| Crystal | Symmetry | Functional | Volume of the unit cell [Å³] | Number of formula units Z |
|---|---|---|---|---|
| monoclinic SrCaO₄ | C2, #5 | WC | 164.7 | 2 |